trigonal Cd2SnPb3Te6 [P3m1, No. 156] / DFT-PBEsol / volume of the conventional unit cell: 369.8 Å³ / number of formula units Z: 1 / volume per atom: 30.82 Å³